sodium cadmium uranium bromide (Na<sub>2</sub>CdUBr<sub>8</sub>) in P2/m | r2SCAN+U | electron mass (along [101]) 9.4 m_e | electron mass (along b) 15 m_e | electron mass (along [10−1]) 34 m_e